Simulation summary

HSE06 hybrid DFT run on Ruddlesden-Popper Hf2O7Sr3 (Cmc2_1, No. 36) finished: calculated bandgap energy = 5.8 eV
HSE06 hybrid DFT run on triclinic ordered GaSbTe0.5S1.5Se (P1, No. 1), on the lattice of Ga2Al2TeS3Se2 finished: calculated bandgap energy = 0.8 eV
an optimally tuned hybrid with spin-orbit coupling run on trigonal Al7Cu3O12 (P-31m, No. 162) finished: calculated bandgap energy = 4.6 eV
HSE06 hybrid DFT run on triclinic C13H13BrO4S (P-1, No. 2) finished: calculated bandgap energy = 4.4 eV